First-principles data

orthorhombic barium europium zinc oxide (BaEu2ZnO5) [#62] was studied in B3LYP (remark: in its own antiferromagnetic order), where its total spin moment equals 0.00 μB per formula unit.
orthorhombic tantalum niobium oxide (TaNbO4) [#65] was studied in r2SCAN, where its total spin moment equals 0.00 μB per formula unit.
VMoAlGe3 [C2] was studied in r2SCAN (remark: the magnetic order is undecided), where its total spin moment equals 1.19 μB per formula unit.
Within r2SCAN, orthorhombic CsAlSi2O6 [#20] is found to have a total spin moment of 0.00 μB per formula unit.
Within r2SCAN+U, monoclinic bismuth ferrite [#8] is found to have a total spin moment of 0.00 μB per formula unit.
Within r2SCAN, Sc4PdPt2 [R-3m] is found to have a total spin moment of 0.00 μB per formula unit.
tetragonal molybdenum chromium silicide (MoCr3Si8) [#123] was studied in r2SCAN, where its total spin moment equals 0.00 μB per formula unit.
monoclinic barium copper cobalt fluoride (BaCuCoF6) [#5] was studied in r2SCAN (remark: other calculations of this phase find no net moment), where its total spin moment equals 4.00 μB per formula unit.
Within r2SCAN, orthorhombic scandium titanium nitride (Sc2TiN3) [#71] is found to have a total spin moment of 0.00 μB per formula unit.
Within r2SCAN, Co4NiPt4Cu [Cm] (remark: another spin order may be lower) is found to have a total spin moment of 10.07 μB per formula unit.
monoclinic PbCuAs2O7 [#14] was studied in r2SCAN+U, where its total spin moment equals 0.00 μB per formula unit.
Within r2SCAN+rVV10, ZnInSbPo [R3m] is found to have a total spin moment of 0.00 μB per formula unit.
rhombohedral calcium indium nitride (CaIn2N2) [#166] was studied in r2SCAN, where its total spin moment equals 0.00 μB per formula unit.
Ag2FeCuSb2O8 [P-4] was studied in OFR2 (remark: another spin order may be lower), where its total spin moment equals 5.08 μB per formula unit.
monoclinic scandium platinum telluride (Sc5Pt26Te10) [#10] was studied in r2SCAN, where its total spin moment equals 0.00 μB per formula unit.
Within HSE06, orthorhombic sodium niobate [#70] is found to have a total spin moment of 0.00 μB per formula unit.
rhombohedral barium strontium oxide (Ba3Sr4O7) [#166] was studied in r2SCAN, where its total spin moment equals 0.00 μB per formula unit.
Within HSE06+D3, BaSi4H2 [P-3m1] is found to have a total spin moment of 0.00 μB per formula unit.
Within r2SCAN+rVV10, triclinic C13H14CoN2O8S2 [#2] is found to have a total spin moment of 3.00 μB per formula unit.
Within WC, PbSb2O6-type nickel antimonate (remark: other calculations of this phase find no net moment) is found to have a total spin moment of 2.00 μB per formula unit.
beta-LaNi5H7 was studied in r2SCAN, where its total spin moment equals 0.00 μB per formula unit.
Within r2SCAN, cubic vanadium chromium germanide (V6CrGe) [#200] is found to have a total spin moment of 0.11 μB per formula unit.
Within r2SCAN, orthorhombic La3NS3 [#62] is found to have a total spin moment of 0.00 μB per formula unit.
monoclinic tantalum ruthenium iridium silicide (TaRuIrSi) [#12] was studied in r2SCAN, where its total spin moment equals 0.00 μB per formula unit.
β-gallium(II) sulfide was studied in r2SCAN+rVV10, where its total spin moment equals 0.00 μB per formula unit.
orthorhombic CeRh2Al5 intermetallic [#71] was studied in PBE, where its total spin moment equals 0.70 μB per formula unit.
Within PBE, cubic yttrium antimonide (YSb7) [#221] is found to have a total spin moment of 0.00 μB per formula unit.
Within r2SCAN, orthorhombic Gd2Ni2In intermetallic [#65] is found to have a total spin moment of 0.00 μB per formula unit.
LiY [P-3] was studied in r2SCAN (remark: the magnetic order is undecided), where its total spin moment equals 0.63 μB per formula unit.
tetragonal NbZn2Ga intermetallic [#123] was studied in r2SCAN, where its total spin moment equals 0.00 μB per formula unit.
cubic lanthanum samarium nitride (La3SmN4) [#221] was studied in r2SCAN+SOC (remark: another spin order may be lower), where its total spin moment equals 5.03 μB per formula unit.
monoclinic lithium barium niobium nitride (Li3Ba2NbN4) [#15] was studied in r2SCAN, where its total spin moment equals 0.00 μB per formula unit.